Q: What does r2SCAN give for InRh3Sc2 (P-3m1)?
A: The plasma frequency is 2.13 eV, the rms Fermi velocity is 3.95 ×10⁵ m/s, the resistivity times mean free path is 45.8 ×10⁻¹⁶ Ω m², the lowest plasma frequency is 2.06 eV, the highest plasma frequency is 2.17 eV and the resistivity times mean free path along best axis is 43.9 ×10⁻¹⁶ Ω m².

Q: What does HSE06 give for the Mg 2p3/2 XPS peak of V2MgO5 (Cmcm)?
A: The binding energy from the valence band top is 48.28 eV.

Q: What does r2SCAN give for Sc3TiRu4 (R-3m)?
A: The electrons per atom (filled shells, Sc 3d) is 1.8, the band centre from the Fermi level (filled shells, Sc 3d) is -1.91 eV, the electrons per atom (filled shells, Ti 3d) is 2.7, the band centre from the Fermi level (filled shells, Ti 3d) is -1.97 eV, the electrons per atom (filled shells, Ru 4d) is 7.5 and the band centre from the Fermi level (filled shells, Ru 4d) is -1.87 eV.

Q: What does r2SCAN+rVV10 give for Ba2SrPt (Cmcm)?
A: The states at Fermi level with spin-orbit coupling is 0.60 per eV per atom.

Task: estimate the r2SCAN + SOC result for p-type conduction in perovskite RhBiO3 (remark: The undoped crystal's own electrons and holes change the coefficient by 10 μV/K or more up to 10¹⁹ per cm³ at 600 K and up to 10²⁰ at 900 K, and the second set's often at heavier doping and lower temperature too. Those values, of which some even have their sign reversed, hang on the gap, and on giving electrons and holes the same relaxation time. r2SCAN usually makes a gap too narrow. HSE06 gives these bands a gap of 1.65 eV).
Answer: Seebeck coefficient at 900 K (doping 1e+18 per cm³) -57 μV/K, Seebeck coefficient at 900 K (doping 1e+19 per cm³) 37 μV/K, Seebeck coefficient at 900 K (doping 1e+20 per cm³) 349 μV/K and Seebeck coefficient at 900 K (doping 1e+21 per cm³) 210 μV/K

Q: What does OFR2 give for Ag substituting for Pt in ScRh2PtB (P2/m) (1 in 6)?
A: The density of states within about 0.4 eV of the Fermi level is 0.305 states/eV per atom.

Task: estimate the r2SCAN result for InMn2Ti3 (P4/mmm).
Answer: volume 15.0 Å³/atom

Task: estimate the RPA+ on HSE06's orbitals result for N migration by the vacancy mechanism in Y3Al5O12 (garnet, on O's site, paired with a vacancy of O, charge -1) (remark: At the highest saddle the closed shell isn't the lowest electronic state; The program warned of gap_may_close; this method missed its lab check).
Answer: migration barrier (along [1 -1 -1]) 3.51 eV

Q: What does PBEsol+DMFT give for inverse spinel Fe2MgO4 (Imma)?
A: The largest lasting moment of a d shell in the paramagnet is 4.706 μB and the largest instantaneous moment of a d shell is 4.733 μB.

Q: What does r2SCAN+D3(BJ)-ATM give for anatase (TiO2) (strained +3% in shear between [001] and [100])?
A: The mean electronic relative permittivity is 6.012 and the long-wavelength refractive index (mean over directions) is 2.452.
Experiment gives unstrained TiO2 (anatase, I41/amd) an electronic permittivity of 6.25 (at 600 nm) and a refractive index of 2.56 (single crystal, at 589 nm, natural mineral).

Task: estimate the r2SCAN+U result for Ta2NiMg2O8 (C2/c).
Answer: magnetisation 0.16 T

Task: estimate the HSE06 result for CeV2 (P6/mmm).
Answer: volume 18.7 Å³/atom

Task: estimate the r2SCAN+rVV10 result for EuTlI3 (Cmcm).
Answer: sizes of spin moments (with spin-orbit coupling, Eu) 6.90 μB and net spin moment (with spin-orbit coupling) 6.98 μB per formula unit

Q: What does r2SCAN+rVV10 give for CaSb2F8 (C2/m)?
A: The electron mass (at 6° from the normal to the ab plane) is 0.47 m_e, the electron mass (along b) is 1.3 m_e and the electron mass (at 6° from a) is 1.3 m_e.

Task: estimate the r2SCAN result for Ga8ZnY2 (P4/mmm).
Answer: reflectance (450 nm) 71 %, reflectance (550 nm) 74 %, reflectance (633 nm) 72 % and reflectance (650 nm) 71 %

Task: estimate the M06-2X result for PdPtSe4 (P21/c) (biaxially strained by +3% in the (001) plane).
Answer: calculated smallest direct gap 3.585 eV

Task: estimate the r2SCAN with HSE06 band edges result for Si_Al in Al3Sr3Ge2SbO14 (P321) (under the most favorable growth conditions for the defect).
Answer: formation energy with Fermi level in mid gap -0.22 eV

Task: estimate the r2SCAN result for Ba2Ag2TeSeF2 (P4mm) (remark: without LO-TO splitting).
Answer: top optical phonon 255 cm-1

Q: What does PBEsol+U, on the structure from r2SCAN give for Mo4Gd4O11 (Pbam)?
A: The electronic permittivity is 8.56.

Task: estimate the r2SCAN result for Sn4Ni5Sr2 (C2/m).
Answer: states at Fermi level with spin-orbit coupling 0.47 per eV per atom

Q: What does the RPA on the rivals' mixture (on r2SCAN's orbitals) give for Hf5Si3 (P63/mcm)?
A: The energy above the rivals' mixture by the RPA is 34 meV per atom.

Q: What does HSE06 give for GeSb4STe6 (P-3m1)?
A: The calculated smallest direct gap is 0.493 eV.

Q: What does r2SCAN+rVV10 give for HfSiO4(101) (zircon structure) with a Mo(110) overlayer (remark: this method failed a lab check: a work of adhesion's change between two substrates)?
A: The work of separation is 1.73 J/m², the work of adhesion (at most twice the metal's surface energy) is 1.73 J/m² and the contact angle is 119 degrees.

Task: estimate the r2SCAN result for ZnPd5Nb (P4/mmm).
Answer: unscreened plasma energy of free electrons 3.75 eV, least unscreened plasma energy over polarisations 2.82 eV, lowest plasmon 9.45 eV, sunlight absorbed by an opaque piece 42 %, daylight through a 10 nm film 10 % and width of hyperbolic range 0.00 eV